First-principles data

Cu17LaMg (R3m) by r2SCAN => average QTAIM charge of La 1.51 e, average QTAIM charge of Mg 1.61 e, average QTAIM charge of Cu -0.18 e
ErP2Ru2 (I4/mmm) by r2SCAN => average QTAIM charge of Er 1.69 e, average QTAIM charge of Ru -0.34 e, average QTAIM charge of P -0.51 e
AgH6Rb2Rh (P-3m1) by r2SCAN => average QTAIM charge of Rb 0.82 e, average QTAIM charge of Rh 0.15 e, average QTAIM charge of Ag 0.22 e, average QTAIM charge of H -0.34 e
C20H20Cl4CuN14 (P-1) by r2SCAN+rVV10 => average QTAIM charge of Cu 1.04 e, average QTAIM charge of C 0.52 e, average QTAIM charge of N -0.90 e, average QTAIM charge of H 0.14 e, average QTAIM charge of Cl -0.41 e
AgO6ScSi2 (C2/c) by r2SCAN => average QTAIM charge of Ag 0.71 e, average QTAIM charge of Sc 2.16 e, average QTAIM charge of Si 3.33 e, average QTAIM charge of O -1.59 e
Ca2ZnSb2 (P21/c) by r2SCAN+rVV10 => average QTAIM charge of Ca 1.41 e, average QTAIM charge of Zn 0.12 e, average QTAIM charge of Sb -1.47 e
Ca2CoNbO6 (P21/c) by r2SCAN+U => average QTAIM charge of Ca 1.61 e, average QTAIM charge of Co 1.57 e, average QTAIM charge of Nb 2.81 e, average QTAIM charge of O -1.26 e
AgBr6TiTl (P312) by r2SCAN+rVV10 => average QTAIM charge of Tl 0.73 e, average QTAIM charge of Ag 0.55 e, average QTAIM charge of Ti 1.94 e, average QTAIM charge of Br -0.54 e
AuGe13Si17P (P1) by r2SCAN => average QTAIM charge of Au -0.87 e, average QTAIM charge of Ge -0.15 e, average QTAIM charge of Si 0.21 e, average QTAIM charge of P -0.81 e
AuSrZn (C2/m) by r2SCAN => average QTAIM charge of Sr 1.38 e, average QTAIM charge of Au -1.20 e, average QTAIM charge of Zn -0.18 e
In5LaPt2 (Immm) by r2SCAN => average QTAIM charge of La 1.65 e, average QTAIM charge of Pt -1.49 e, average QTAIM charge of In 0.26 e
Ag16Ba6N (Im-3m) by r2SCAN => average QTAIM charge of Ba 1.24 e, average QTAIM charge of Ag -0.35 e, average QTAIM charge of N -1.83 e